{"formula": "non-crystalline Ti33.33O66.67", "case": "interstitial Fe (Fe_i), site-averaged, E_F at the VBM, referenced to bcc Fe", "xc": "r2SCAN", "remark": "the same calculation in HSE06 failed its lab check; a learned potential made the glass", "formation energy in charge state +4 [eV]": -7.10, "formation energy in charge state +3 [eV]": -6.39, "formation energy in charge state +2 [eV]": -4.56, "formation energy in charge state +1 [eV]": -1.79, "formation energy in charge state 0 [eV]": 1.16}